YCoGa$_3$Ge (I4mm, no. 107)
functional: r²SCAN
states at the Fermi level: 0.25 per eV per atom

CdZnTe$_2$(001) [zincblende (100)]/RuAs$_2$(101) junction
functional: r2SCAN+rVV10
work of separation: 1.13 J/m²
shortest distance across: 2.37 Å
interface dipole: -0.45 eV

BaMnO2Cl (Cmcm)
functional: r2SCAN+U
mean Bader charge (Ba): 1.63 e
mean Bader charge (Mn): 1.72 e
mean Bader charge (O): -1.26 e
mean Bader charge (Cl): -0.83 e

Mg$_3$InN$_3$ (R3m, no. 160)
functional: HSE06
theoretical band gap: 1.81 eV

HfO2 (Pca21), Sc on Hf's site next to a vacancy of O
functional: HSE06
metastable transition level above valence band (-1/-2): 5.58 eV
metastable transition level below conduction band (-1/-2): 0.50 eV
metastable transition level above valence band (-2/-3): 5.53 eV
metastable transition level below conduction band (-2/-3): 0.56 eV

Sr2YPdO6 (P21/c)
functional: r²SCAN
log moment slope with log volume: 0.12
hydrostatic bulk modulus: 143 GPa

Tl$_2$ZrI$_4$Cl$_2$ (C2/m, no. 12)
functional: r2SCAN+rVV10 shifted to the HSE06 gap
theoretical onset above band gap: 0.33 eV
onset of direct absorption at 10 per μm: 3.07 eV
direct absorption at 589 nm: 0.00 per μm
efficiency of an ideal solar cell 0.5 μm thick by direct absorption: 7.0 %

AcCl3 (P63/m), Cl vacancy
functional: r2SCAN+rVV10 with HSE06 band edges
emission width at 300 K (hole capture at charge 0): 0.57 eV